First-principles data

DFT-HSE06 predicts that tetragonal NaNdO8W2 (No. 82) (remark: 4f moments left out) has a magnetic moment of 0.00 μB per formula unit.
DFT-PBEsol predicts that orthorhombic CrGeO4 (No. 65) has a net moment of 2.00 μB/formula unit.
r²SCAN+rVV10 predicts that NaPb2BiTe4 (P2/m) has a magnetic moment per formula unit of 0.00 μB.
revTPSS gives hexagonal GeNb2Ni3 (No. 194) (remark: the magnetic order is undecided) a net moment of 1.93 μB/formula unit.
PBEsol+SOC gives Fe2AlGe (P4/mmm) a magnetic moment of 0.14 μB/formula unit.
r²SCAN+rVV10 gives RbCr2NTe2 (Pmm2) a magnetic moment of 0.00 μB per formula unit.
DFT-r2SCAN gives tetragonal Al2Rh2Ti (No. 123) a total magnetic moment per formula unit of 0.00 μB.
r²SCAN+rVV10 gives tetragonal In3KZr4 (No. 115) (remark: the magnetic order is undecided) a total spin moment of 0.36 μB/formula unit.
DFT-PBEsol predicts that cubic NaPtSb (No. 216) has a total spin moment of 0.00 μB per formula unit.
DFT-r2SCAN predicts that rhombohedral AuHfInO5 (No. 160) has a total magnetic moment per formula unit of 0.00 μB.
LAK gives cubic AlCa6FeO2 (No. 225) (remark: doubtful; another spin order may be lower) a total spin moment of 3.73 μB per formula unit.
r²SCAN+rVV10 predicts that monoclinic Cs2PoSe2V (No. 12) has a net moment per formula unit of 0.00 μB.
DFT-r2SCAN gives tetragonal Cl2Mg (No. 122) a total spin moment of 0.00 μB/formula unit.
DFT-r2SCAN predicts that tetragonal AlFe3V2 (No. 123) (remark: other calculations of this phase find no net moment) has a magnetic moment of 1.05 μB/formula unit.
r²SCAN+D4 predicts that monoclinic S6Si2Zr (No. 14) has a magnetic moment of 0.00 μB per formula unit.
DFT-r2SCAN predicts that tetragonal GeMn2Pt (No. 123) has a net moment of 0.00 μB/formula unit.
r²SCAN+U+rVV10 gives KMnBrCl2 (P4/mmm) a net magnetisation of 0.00 μB per formula unit.
DFT-r2SCAN gives BaHgGe (P-6m2) a net magnetic moment of 0.00 μB per formula unit.
DFT-PBEsol predicts that AuFeOTe (Cmme) has a magnetic moment of 0.00 μB/formula unit.
r²SCAN+rVV10 predicts that hexagonal TeW (No. 176) has a net magnetic moment of 0.00 μB per formula unit.
DFT-PBEsol gives Ba3La8AuF32 (Cm) (remark: the magnetic order is undecided) a magnetic moment of 1.00 μB per formula unit.
DFT-r2SCAN gives CrGaV2O8 (C2/m) (remark: another spin order may be lower) a net magnetisation of 3.0 μB per formula unit.
DFT-r2SCAN predicts that trigonal Sb2Sc3Te (No. 164) has a net moment of 0.00 μB/formula unit.
r²SCAN+D3 predicts that β-BFe (remark: in its own antiferromagnetic order) has a total spin moment per formula unit of 0.00 μB.
DFT-r2SCAN gives monoclinic BNa3P2 (No. 14) a net magnetisation of 0.00 μB per formula unit.
DFT-r2SCAN gives Ba2HgS3 (Pnma) a magnetic moment of 0.00 μB per formula unit.
r²SCAN+rVV10 gives LaRh3B2 (P6/mmm) a total magnetic moment of 0.00 μB/formula unit.
DFT-PBE predicts that Ti13Co8Al9 (R3m) has a net magnetic moment of 2.37 μB/formula unit.
r²SCAN+rVV10 predicts that rhombohedral AuClIn2S3 (No. 166) has a magnetic moment per formula unit of 0.00 μB.
OFR2 predicts that hexagonal GaTi2 (No. 194) has a net moment per formula unit of 0.00 μB.
r²SCAN+rVV10 predicts that tetragonal Ba4S5Sn (No. 79) has a magnetic moment of 0.00 μB/formula unit.
r²SCAN+rVV10 gives Mn3As2 (C2/m) (remark: the magnetic order is undecided) a magnetic moment of 3.9 μB per formula unit.